Simulation summary

| formula | space group | system | theory | result |
|---|---|---|---|---|
| CsNiCl3 | P6_3/mmc | at 300 K | r2SCAN+U+rVV10 | lattice thermal conductivity (kL) 1.9 W/(m·K); lattice thermal conductivity without isotope scattering 2.0 W/(m·K); polycrystalline lattice thermal conductivity (100 nm grain size) 1.7 W/(m·K); phonon thermal diffusivity 1.3 mm²/s; volumetric heat capacity at constant volume 1.52 MJ/(m³ K); anharmonic phonon line width in % of frequency (heat-capacity-weighted average) 3.3 |
| SrMoSbO6 | P-31c | at 300 K | r2SCAN+U | lattice thermal conductivity (kL) 3.1 W/(m·K); lattice thermal conductivity without isotope scattering 3.1 W/(m·K); polycrystalline lattice thermal conductivity (100 nm grain size) 2.5 W/(m·K); phonon thermal diffusivity 1.4 mm²/s; volumetric heat capacity at constant volume 2.19 MJ/(m³ K); anharmonic phonon line width in % of frequency (heat-capacity-weighted average) 3.7 |
| MgCd4S5 | I-4 | at 300 K | r2SCAN+rVV10 | lattice thermal conductivity (kL) 6.7 W/(m·K); lattice thermal conductivity without isotope scattering 6.9 W/(m·K); polycrystalline lattice thermal conductivity (100 nm grain size) 2.6 W/(m·K); phonon thermal diffusivity 4.3 mm²/s; volumetric heat capacity at constant volume 1.55 MJ/(m³ K); anharmonic phonon line width in % of frequency (heat-capacity-weighted average) 1.2 |
| MgNiPdF6 | P4_2nm | at 300 K | r2SCAN+U | lattice contribution to the thermal conductivity parallel to a 7.5 W/(m·K); κL along b 7.5 W/(m·K); LTC along the c-axis 8.8 W/(m·K) |